Calculated properties

Compound & Symmetry & Method & Calculated band gap [eV] \\
\hline
Cs$_{2}$RbCl$_{3}$ & P$\bar{3}$m1, trigonal & DFT (PBE) & 4.84 \\